{"compound": "ilmenite-type VCuO3", "space_group": "R-3", "method": "r²SCAN+U", "Γ_4ph/Γ_total of heat-carrying phonons at 300 K (r2SCAN+U, BTE) [%]": 19.8}